DFT results

Q: What does HSE06 hybrid DFT give for Zr$_{2}$GeAsS$_{4}$ (P$\bar{3}$m1, #164)?
A: The unit cell volume is 415.7 Å³, the number of formula units Z is 2 and the volume per atom is 25.98 Å³.

Task: estimate the r2SCAN+D3(BJ) result for NOClF$_{4}$ (I4cm, #108) (remark: doubtful).
Answer: volume of the unit cell (28 atoms) 390.7 Å³

Q: What does rev-vdW-DF2 give for ScGe$_{2}$SbSe$_{5}$ (P3m1, #156)?
A: The cell volume (Z = 1) is 217.1 Å³.

Q: What does HSE06+D3 give for Bi3Ga2IrO9 (P-3)?
A: The unit cell volume is 425.4 Å³ and the number of atoms in the cell is 30.

Task: estimate the PET-OMAD-S+D3(BJ) (machine-learned potential) result for Sb$_{2}$S$_{2}$Te (Cm, #8).
Answer: unit cell volume (10 atoms) 245.7 Å³

Task: estimate the r2SCAN meta-GGA result for rock-salt InAs (Fm$\bar{3}$m, #225).
Answer: unit-cell volume (8 atoms) 183.0 Å³ and volume per atom 22.87 Å³

Q: What does DFT (PBEsol) give for In$_{3}$Te (R$\bar{3}$m, #166)?
A: The unit cell volume (hexagonal axes, 12 atoms) is 341.2 Å³ and the volume per atom is 28.44 Å³.

Task: estimate the r2SCAN meta-GGA result for RbNaAl$_{2}$SnSi (P4/nmm, #129).
Answer: cell volume 313.1 Å³, number of atoms in the cell 12 and volume per atom 26.09 Å³

Task: estimate the BEEF-vdW result for Co$_{4}$P$_{6}$N$_{12}$O (I$\bar{4}$3m, #217) (remark: not the ground state).
Answer: unit cell volume (46 atoms) 525.0 Å³

Task: estimate the r2SCAN+rVV10 result for KTlGeSe$_{3}$ (C2/m, #12).
Answer: volume of the unit cell 721.2 Å³ and number of formula units Z 4

Q: What does WC give for Cu$_{2}$TiS$_{2}$Te (Imm2, #44)?
A: The cell volume V is 247.9 Å³ and the number of formula units Z is 2.

Q: What does HSE06 hybrid DFT give for Li2GaBO4 (I-4)?
A: The cell volume is 142.1 Å³ and the number of formula units Z is 2.

Task: estimate the PET-OMat-S (machine-learned potential) result for YPdGeSi (Cmcm).
Answer: cell volume (16 atoms) 302.3 Å³

Task: estimate the r2SCAN meta-GGA result for PdSi$_{6}$ (P3m1, #156).
Answer: volume of the conventional unit cell (77 atoms) 1478 Å³

Q: What does DFT (PBEsol) give for Mo$_{2}$GaC (P$\bar{6}$m2, #187)?
A: The unit cell volume (Z = 1) is 51.29 Å³.

Q: What does HISS give for WRu (Pm-3m)?
A: The unit cell volume (2 atoms) is 29.77 Å³.